spinel CuCr2Se4
functional: DFT-HSE06
calculated band gap: 0.0 eV
lab value: band gap 0 eV (spinel, metallic, no gap)

FeB-type hafnium monosilicide [#62], hole-type charge carriers
functional: r2SCAN+SOC
remark: The undoped crystal's own electrons and holes change the coefficient by 10 μV/K or more up to 10²¹ per cm³ at 300 K, up to 10²¹ at 600 K and up to 10²¹ at 900 K, and the second set's often at heavier doping and lower temperature too. Those values, of which some even have their sign reversed, hang on the overlap, and on giving electrons and holes the same relaxation time. HSE06 gives these bands no gap
Seebeck coefficient at 600 K (doping 1e+18 per cm³): -27 μV/K
Seebeck coefficient at 600 K (doping 1e+19 per cm³): -27 μV/K
Seebeck coefficient at 600 K (doping 1e+20 per cm³): -25 μV/K
Seebeck coefficient at 600 K (doping 1e+21 per cm³): 2 μV/K

rhombohedral FeAl2VO6 [#146], start: HSE06
functional: spin-polarised G0W0 from HSE06 (with r2SCAN+U's spin-orbit coupling added)
band gap by G0W0 from HSE06 with spin-orbit coupling: 2.72 eV
splitting of the conduction edge between the spins by G0W0 from HSE06 with spin-orbit coupling: 1.89 eV
margin from the conduction edge up to the lowest empty d level by G0W0 from HSE06 with spin-orbit coupling: 0.00 eV

triclinic BiSbO4 (bismuth antimonate) [#2]
functional: a fit to the RPA's screening (on r2SCAN's bands)
inverse range of the screening: 1.37 Å⁻¹

triclinic Mn24ClF47 [#1]
functional: r2SCAN+U
volume: 13 Å³/atom

trigonal BiGaTeO6 [#149], hole-type charge carriers
functional: r2SCAN+SOC
Seebeck coefficient at 600 K (doping 1e+18 per cm³): 594 μV/K
Seebeck coefficient at 600 K (doping 1e+19 per cm³): 397 μV/K
Seebeck coefficient at 600 K (doping 1e+20 per cm³): 211 μV/K
Seebeck coefficient at 600 K (doping 1e+21 per cm³): 94 μV/K

tetragonal MoOBr4 [#79], neutral Br vacancy defect (Vac(Br)), cell size N_atoms = 30
functional: DFT-r2SCAN
net spin moment of the cell: 1 μB
largest spin moment on one atom: 0.252 μB

hexagonal Hf2Mn3Ge [#194]
functional: DFT-PBEsol
lowest optical phonon at the zone centre (negative if imaginary): 77.76 cm⁻¹

tetragonal Zn2Ga6Sn [#123]
functional: DFT-r2SCAN
nearest neighbours (Zn–Zn): 2.48 Å
nearest neighbours (Zn–Ga): 2.68 Å
nearest neighbours (Ga–Ga): 2.78 Å
nearest neighbours (Zn–Sn): 3.04 Å

tetragonal BaAuAl6 [#123]
functional: DFT-r2SCAN
density of states within about 0.2 eV of the Fermi level: 0.245 states/eV per atom

La2Pd5Zn4 [Fmmm]
functional: DFT-r2SCAN
reflectance (450 nm): 52 %
reflectance (550 nm): 55 %
reflectance (633 nm): 57 %
reflectance (650 nm): 58 %

cubic Lu2Sn2O7 (lutetium stannate) [#227]
functional: DFT-PBEsol
lowest optical phonon at the zone centre (negative if imaginary): 55.04 cm⁻¹
mean electronic relative permittivity: 4.499
long-wavelength refractive index (mean over directions): 2.121
birefringence (extraordinary less ordinary index): 0.000

epsilon-AuSn2
functional: DFT-r2SCAN
calculated band gap: 0.0 eV
lab value: band gap 0 eV (a metal, no gap)

(11-22) hexagonal niobium diboride surface
functional: DFT-r2SCAN
surface energy: 2.0 J/m2

monoclinic GaNbO4 (gallium orthoniobate) [#12], under uniaxial strain of -0.75% in the [100] direction
functional: DFT-PBEsol
energy relative to the unstrained cell: 0.390 meV/atom
uniaxial stress, positive in tension: -1.284 GPa

monoclinic CoNb2(P2O7)3 [#14]
functional: r2SCAN+U
elastic constant (C11): 121 GPa
elastic constant (C12): 4.3 GPa
elastic constant (C13): 28.6 GPa
elastic constant (C22): 125 GPa
elastic constant (C23): -13.9 GPa
elastic constant (C33): 97.5 GPa